Simulation summary

We ran DFT (r2SCAN) on a randomly mixed alloy of ZnSi0.375Ge0.625N2 (Pna2_1, orthorhombic) and found that its formation energy from the elements is -0.57 eV/atom.